Simulation summary

Crystal, Space group, Method, Result
CdHgSTe, P3m1, PET-OMat-S (machine-learned potential), conventional cell volume 126.2 Å³; number of formula units Z 1
Hg3Se2Cl2, P-4m2, r²SCAN+rVV10, conventional cell volume 196.2 Å³; number of formula units Z 1
Ta3NbMn4Co8Sb8, C2, r2SCAN, conventional cell volume 821.8 Å³; number of atoms in the cell 48
Hf2In2AlC4, P63/mmc, r2SCAN, conventional cell volume 250.7 Å³; number of formula units Z 2
NbVO5, Cm, PET-OMat-S+D3(BJ) (machine-learned potential), conventional cell volume (14 atoms) 189.4 Å³
LuInSc2Tl4Se8, C2/m, PET-OMat-S (machine-learned potential), conventional cell volume (32 atoms) 882.4 Å³; volume per atom 27.57 Å³
HfNb3AuIn, P1, PBEsol, conventional cell volume 220.7 Å³; number of formula units Z 2
Ti2W, P21/m, EAM (force field), conventional cell volume (Z = 2) 103.0 Å³
Y2Pt4Zn3Ga, P-4m2, r2SCAN, conventional cell volume (10 atoms) 180.9 Å³
Ba2GaAl, R3m, PET-OMat-S (machine-learned potential), conventional cell volume (hexagonal axes) 491.8 Å³; number of atoms in the cell 12; volume per atom 40.98 Å³
Tl3VO4, P63, r²SCAN+rVV10, conventional cell volume (16 atoms) 309.8 Å³
In8P3As5, R3m, GFN1-xTB (tight binding), conventional cell volume (hexagonal axes) 1318 Å³; number of atoms in the cell 48; volume per atom 27.46 Å³